| compound | symmetry | theory | 50 K vibrational entropy [J/(mol K)] | 100 K vibrational entropy [J/(mol K)] | 200 K vibrational entropy [J/(mol K)] | 298 K vibrational entropy [J/(mol K)] | 600 K vibrational entropy [J/(mol K)] | 1000 K vibrational entropy [J/(mol K)] | measured |
|---|---|---|---|---|---|---|---|---|---|
| SrHfO3 | Pnma | r²SCAN | 9.0 | 34.0 | 82.0 | 119.5 | 197.5 | 259.0 | standard entropy = 113 J/(mol K) (298 K) |
| Mo2TeSe3 | P3m1 | r2SCAN+rVV10 | 15.0 | 55.2 | 129.6 | 182.4 | 282.6 | 358.2 | - |
| CuS<sub>2</sub>F | C222<sub>1</sub> | r2SCAN+rVV10 | 10.8 | 35.2 | 80.0 | 112.8 | 177.6 | 227.2 | - |
| Pd<sub>2</sub>Sr<sub>3</sub>O<sub>6</sub> | C2/c | r²SCAN | 18 | 67 | 168 | 251 | 421 | 558 | - |
| NbTi<sub>3</sub>N<sub>4</sub> | Pm-3m | r²SCAN | 4.0 | 28.8 | 88.8 | 143.2 | 262.4 | 360.0 | - |
| Pb<sub>2</sub>LiNa<sub>3</sub>O<sub>6</sub> | C2/m | r²SCAN | 18 | 71 | 186 | 280 | 470 | 619 | - |
| CsAsOF<sub>4</sub> | P2<sub>1</sub>/c | r²SCAN | 34.3 | 73.5 | 137.2 | 186.9 | 293.3 | 378.7 | - |
| YCu2Si2 | I4/mmm | r²SCAN | 9.0 | 39.0 | 97.0 | 139.5 | 221.5 | 284.0 | - |
| ZrFeRhAl | F-43m | r²SCAN | 4.4 | 25.2 | 71.6 | 106.4 | 172.8 | 222.8 | - |
| Ti(N3)Cl3 | P-1 | r2SCAN+rVV10 | 23.1 | 64.4 | 133.0 | 184.1 | 287.0 | 369.6 | - |
| Pd<sub>3</sub>Na<sub>2</sub>O<sub>4</sub> | Immm | r²SCAN | 10.8 | 45.9 | 125.1 | 191.7 | 331.2 | 441.0 | - |
| IrPdCaO<sub>6</sub> | P-31c | r²SCAN | 11.7 | 40.5 | 106.2 | 164.7 | 297.9 | 406.8 | - |
| tricobalt carbide (Co3C) | Pnma | r²SCAN | 4.0 | 21.2 | 60.8 | 92.4 | 156.0 | 205.6 | - |
| Gd2OSe2 | Pnma | r²SCAN | 21.5 | 64.0 | 129.0 | 173.0 | 256.5 | 319.5 | - |
| β-Ta<sub>3</sub>Ge | - | r²SCAN | 14.0 | 48.0 | 102.8 | 139.2 | 207.2 | 257.6 | - |
| Ag<sub>2</sub>BaGeSe<sub>3</sub>S | P1 | r2SCAN+rVV10 | 68.0 | 151.2 | 265.6 | 339.2 | 475.2 | 576.8 | - |